Computed values

| Formula | Symmetry | System | Functional | Surface electron affinity χ [eV] |
|---|---|---|---|---|
| AlMnSi(001) | I4mm, tetragonal | Si termination above Mn, from the bulk band edges | r²SCAN | 4.0 |
| manganese bismuth selenide(101) | C2/m, monoclinic | Se termination above Se and Se, from the bulk band edges | r2SCAN+rVV10 | 4.3 |
| N6Sc5Y(111) | C2/m, monoclinic | Sc2N2 termination above YScN2, from the bulk band edges | HSE06 | 3.0 |
| GeHf3O8(111) | P-43m, cubic | 3 O termination above O, from the bulk band edges | r²SCAN | 3.3 |